First-principles data

## TiMoN<sub>2</sub> (P-3m1)
rev-vdW-DF2 results
unit cell volume: 39.11 Å³
number of formula units Z: 1